DFT results

Task: estimate the r²SCAN+rVV10 with HSE06 band edges result for P6₃/mmc WSe₂(0001) with a P2₁2₁2₁ BaSiO₃(001) overlayer.
Answer: valence offset (film less substrate) -1.42 eV and conduction offset (film less substrate) 3.63 eV

Task: estimate the r²SCAN+rVV10 result for I4̄2d MgGeP₂(110) on top of R3̄m RbSmS₂(101̄1).
Answer: work of separation 0.48 J/m², shortest distance across 2.25 Å and interface dipole 1.89 eV

Task: estimate the r²SCAN+DMFT at 600 K, paramagnetic, with an assumed rate for phonons result for LiNiO2 in C2/m.
Answer: resistivity at 600 K by DMFT 1474 μΩ cm

Task: estimate the WC result for Li₂SeTa₂Te₃ in P3m1 (pressure: 2 GPa).
Answer: mean electron mass 0.42 m_e